DFT results

A sulfur vacancy in 6H-ZnS [P6$_3$mc] (2b site (1/3, 2/3, 0.29)) was studied in DFT-HSE06, where its E(2+/0) - E$_{VBM}$ equals 1.60 eV, its E$_{CBM}$ - E(2+/0) equals 1.79 eV, its E(0/-) - E$_{VBM}$ equals 3.08 eV, its E$_{CBM}$ - E(0/-) equals 0.31 eV, its E(-/2-) - E$_{VBM}$ equals 3.16 eV and its E$_{CBM}$ - E(-/2-) equals 0.24 eV. Within r²SCAN+rVV10 with HSE06 band edges, arsenic replacing selenium in 2H-MoSe$_2$ (remark: The perfect crystal gains by a distortion that a defect or a carrier set off in another calculation, so it is probably unstable at 0 K, and these numbers are for the undistorted form) is found to have an E(0/-) - E$_{VBM}$ of 0.10 eV and an E$_{CBM}$ - E(0/-) of 1.38 eV. The complex formed by carbon replacing aluminum and carbon replacing aluminum in α-Al$_2$O$_3$ was studied in PBE0 (remark: C_Al–C_Al(-4) may not be converged), where its E(2-/4-) - E$_{VBM}$ equals 6.42 eV. A selenium vacancy in ordered MoSe$_{0.5}$S$_{1.5}$ [P3m1] was studied in DFT-HSE06, where its E(0/-) - E$_{VBM}$ equals 1.04 eV and its E$_{CBM}$ - E(0/-) equals 0.13 eV. Within DFT-HSE06, Zn vacancy in CdZnSe2 [Cm] (site 2a at 0.49 0 0.48) (remark: further charges may be stable) is found to have an E(2+/0) - E$_{VBM}$ of 0.26 eV, an E$_{CBM}$ - E(2+/0) of 1.58 eV, an E(0/2-) - E$_{VBM}$ of 0.70 eV and an E$_{CBM}$ - E(0/2-) of 1.15 eV. A sulfur vacancy in Cd$_3$SeS$_2$ [Fdd2] (crystallographic site 8a located at 0, 0, 0.13) was studied in r²SCAN+rVV10 with HSE06 band edges (remark: further charges may be stable), where its E(2+/0) - E$_{VBM}$ equals 0.98 eV and its E$_{CBM}$ - E(2+/0) equals 0.91 eV. As vacancy in LaAsO4 [I41/a] was studied in DFT-HSE06, where its E(3+/2+) - E$_{VBM}$ equals 0.94 eV, its E$_{CBM}$ - E(3+/2+) equals 5.34 eV, its E(2+/+) - E$_{VBM}$ equals 1.90 eV, its E$_{CBM}$ - E(2+/+) equals 4.37 eV, its E(+/0) - E$_{VBM}$ equals 2.77 eV and its E$_{CBM}$ - E(+/0) equals 3.50 eV. Within r²SCAN+rVV10 with HSE06 band edges, magnesium-site aluminum in tetragonal Ag₂MgSiTe₄ [#121] is found to have an E(+/0) - E$_{VBM}$ of 1.21 eV and an E$_{CBM}$ - E(+/0) of 0.21 eV. Within DFT-r2SCAN, nitrogen in an interstitial position in a-O-Ta (28.6 at.% Ta, balance O) (⟨…⟩ over sites) (remark: the same calculation in HSE06 failed its lab check; a learned potential made the glass) is found to have an E(+/0) - E$_{VBM}$ of 1.65 eV, an E(0/-) - E$_{VBM}$ of 2.24 eV, an E(-/2-) - E$_{VBM}$ of 2.41 eV, an E(2-/3-) - E$_{VBM}$ of 1.72 eV, an E(0/2-) - E$_{VBM}$ of 2.33 eV and an E(-/3-) - E$_{VBM}$ of 2.07 eV. Vanadium replacing tungsten in Sr$_3$W$_2$O$_9$ (strontium tungsten oxide) [C2/c] was studied in DD-RSH-CAM, where its E(3+/2+) - E$_{VBM}$ equals 0.06 eV, its E$_{CBM}$ - E(3+/2+) equals 5.40 eV, its E(2+/+) - E$_{VBM}$ equals 1.44 eV, its E$_{CBM}$ - E(2+/+) equals 4.02 eV, its E(+/0) - E$_{VBM}$ equals 2.24 eV and its E$_{CBM}$ - E(+/0) equals 3.22 eV. Within DFT-HSE06, Bi vacancy in α-Bi2O3 [P21/c] (site 4e at 0.02 0.18 0.36) is found to have an E(3+/2+) - E$_{VBM}$ of 0.12 eV and an E$_{CBM}$ - E(3+/2+) of 3.25 eV. Within DFT-HSE06, neodymium replacing zinc in Zn$_2$Sn$_2$AsP$_3$ [C2] (remark: 4f levels left out) is found to have an E(+/0) - E$_{VBM}$ of 1.39 eV and an E$_{CBM}$ - E(+/0) of 0.00 eV. A germanium-on-selenium antisite defect in In$_2$GeSe [I$\bar{4}$2d] was studied in r²SCAN+rVV10 with HSE06 band edges, where its E(0/-) - E$_{VBM}$ equals 0.29 eV and its E$_{CBM}$ - E(0/-) equals 0.19 eV. Sulfur replacing fluorine in LiHo$_3$Ge$_2$O$_8$F$_2$ [C2/c] was studied in DFT-HSE06 (remark: further charges may be stable; 4f levels left out), where its E(3+/+) - E$_{VBM}$ equals 2.47 eV, its E$_{CBM}$ - E(3+/+) equals 3.71 eV, its E(+/-) - E$_{VBM}$ equals 2.64 eV and its E$_{CBM}$ - E(+/-) equals 3.54 eV. Within PBE0, Ga on Sn's site next to Zn on Sn's site in rutile SnO2 [P42/mnm] is found to have an E(2-/3-) - E$_{VBM}$ of 2.48 eV. A native selenium interstitial in KCu$_2$NbSe$_4$ (potassium copper niobium selenide) [Ama2] was studied in DFT-HSE06, where its E(0/-) - E$_{VBM}$ equals 2.00 eV and its E$_{CBM}$ - E(0/-) equals 0.21 eV.